| crystal | space group | method | remark | result |
|---|---|---|---|---|
| Mn13Ir7 | P4/m | r²SCAN | - | volume of the unit cell 277.4 Å³; number of formula units Z 1 |
| rhombohedral TaNbCN | #160 | MACE-MPA-0 (machine-learned potential) | - | unit cell volume (hexagonal axes, 12 atoms) 133.9 Å³ |
| tetragonal BeCO$_{3}$ | #91 | r²SCAN | - | volume of the unit cell (Z = 4) 202.0 Å³; volume per atom 10.10 Å³ |
| triclinic Ag$_{2}$HgZrS$_{2}$TeSe | #1 | MACE-MPA-0 (machine-learned potential) | - | unit cell volume 229.9 Å³; number of atoms in the cell 8 |
| WAl4 | Cm | GGA-PBEsol | - | cell volume (Z = 6) 476.6 Å³ |
| hexagonal Ti$_{6}$InSn | #187 | GGA-PBEsol | - | unit-cell volume 139.2 Å³; number of formula units Z 1 |
| TiMoS3Se | R3m | r2SCAN+D3(BJ) | - | cell volume V (hexagonal axes) 341.8 Å³; number of atoms in the cell 18 |
| chalcopyrite AgGaSe$_{2}$ | - | r2SCAN+rVV10 | - | conventional cell volume (Z = 4) 391.7 Å³; volume per atom 24.48 Å³ |
| tetragonal Mo$_{2}$CrPtN | #123 | r²SCAN | - | unit cell volume (Z = 1) 65.85 Å³ |
| Sm3Ni6Ga2 | Im-3m | r²SCAN | - | volume of the conventional unit cell (Z = 4) 711.0 Å³ |
| hexagonal Y$_{6}$MoSb$_{2}$ | #189 | GGA-PBEsol | - | cell volume 240.5 Å³; number of formula units Z 1 |
| rhombohedral Mn$_{2}$STe | #166 | GGA-PBEsol | - | conventional cell volume (hexagonal axes, 12 atoms) 216.0 Å³; volume per atom 18.00 Å³ |
| cubic In$_{2}$O | #224 | WC | - | volume of the conventional unit cell 126.3 Å³; number of formula units Z 2; volume per atom 21.05 Å³ |
| Ti$_{2}$SC MAX phase | - | r²SCAN | - | volume of the unit cell (Z = 2) 99.95 Å³ |
| RbZr2OTe2 | P4/mmm | GGA-PBEsol | - | volume of the unit cell (6 atoms) 158.3 Å³; volume per atom 26.39 Å³ |
| FeSO3 | R-3 | r2SCAN+U | - | volume of the conventional unit cell (hexagonal axes, Z = 18) 1108 Å³ |
| tetragonal CrGa$_{2}$ | #123 | r²SCAN | - | volume of the conventional unit cell (Z = 1) 51.42 Å³ |
| In2CrAlO6 | R3 | OFR2 | - | cell volume (hexagonal axes, Z = 3) 317.0 Å³ |
| tetragonal ZnIn$_{2}$SnP$_{4}$ | #121 | r²SCAN | - | unit-cell volume (Z = 2) 386.7 Å³ |
| tetragonal KAuH$_{3}$ | #139 | HSE | - | cell volume V 304.4 Å³; number of atoms in the cell 20; volume per atom 15.22 Å³ |
| cubic V$_{4}$SiTe$_{8}$ | #216 | r²SCAN | doubtful | cell volume 1381 Å³; number of atoms in the cell 52; volume per atom 26.56 Å³ |
| Ti2PdAg | Pmm2 | EAM (force field) | - | unit cell volume (4 atoms) 68.78 Å³ |
| tetragonal Ca$_{4}$In$_{2}$Ga$_{2}$PN$_{3}$ | #107 | GGA-PBEsol | - | volume of the unit cell 450.3 Å³; number of formula units Z 2 |
| monoclinic AgIrS$_{2}$ | #11 | r2SCANh | - | unit cell volume 156.2 Å³; number of formula units Z 2 |
| CaFe7O12 | Im-3 | SevenNet-0 (machine-learned potential) | not the ground state | conventional cell volume 429.0 Å³; number of formula units Z 2; volume per atom 10.72 Å³ |
| rhombohedral Sn$_{5}$Ge$_{2}$C$_{3}$ | #160 | DFT-LDA | - | cell volume (hexagonal axes, 30 atoms) 613.0 Å³ |
| NiCu3Ga2 | P-3m1 | HSE | - | cell volume V (6 atoms) 78.04 Å³; volume per atom 13.01 Å³ |
| tetragonal SrMg$_{2}$AuGa | #107 | MS2 | - | unit cell volume 238.5 Å³; number of formula units Z 2 |
| orthorhombic Ti$_{2}$N$_{2}$O | #36 | GGA-PBE | - | unit-cell volume (Z = 4) 333.9 Å³ |
| monoclinic La$_{2}$Pt$_{4}$Ge$_{3}$P | #6 | r²SCAN | - | unit cell volume 190.7 Å³; number of formula units Z 1 |
| monoclinic Hf$_{2}$ZrS$_{5}$Se | #8 | PBE+D3(BJ) | - | unit cell volume 397.8 Å³; number of formula units Z 2 |
| trigonal Ge$_{3}$Si$_{5}$ | #156 | DFT-LDA | - | conventional cell volume 166.0 Å³; number of formula units Z 1 |